Q: What does HSE06 give for Ca3MgTe4 (Cmmm)?
A: The cell volume V is 494.2 Å³ and the number of formula units Z is 2.

Task: estimate the PBE+D3(BJ) result for AuGaSeTe (P3m1).
Answer: unit-cell volume 220.9 Å³ and number of atoms in the cell 8

Task: estimate the r2SCAN result for ScWN2 (P63/mmc).
Answer: unit cell volume (8 atoms) 83.20 Å³ and volume per atom 10.40 Å³

Q: What does rev-vdW-DF2 give for WPt2Ni (I4/mmm)?
A: The unit cell volume is 113.1 Å³ and the number of atoms in the cell is 8.

Q: What does SevenNet-0 (machine-learned potential) give for AuCuCoSn (Pmmm)?
A: The unit-cell volume (4 atoms) is 62.51 Å³.

Task: estimate the HSE06 result for CaMgAsI (P-3m1).
Answer: cell volume V 250.1 Å³, number of atoms in the cell 8 and volume per atom 31.26 Å³

Q: What does r2SCAN+rVV10 give for KZnSb (P63/mmc)?
A: The conventional cell volume (Z = 2) is 182.5 Å³.

Task: estimate the r2SCAN result for W5Pt (Cmmm).
Answer: volume of the conventional unit cell 189.9 Å³ and number of formula units Z 2

Task: estimate the PBE result for TiTaMo2 (Pmmm).
Answer: conventional cell volume (Z = 1) 65.87 Å³

Q: What does r2SCAN+rVV10 give for Hg7Cd8TaTe8Se8 (P1)?
A: The unit-cell volume is 1014 Å³ and the number of atoms in the cell is 32.

Task: estimate the r2SCAN result for HfWTi2C4 (Pmmm).
Answer: unit-cell volume (8 atoms) 85.86 Å³

Q: What does PBEsol give for La5As4Sb (R-3m)?
A: The unit cell volume (hexagonal axes) is 883.8 Å³, the number of formula units Z is 3 and the volume per atom is 29.46 Å³.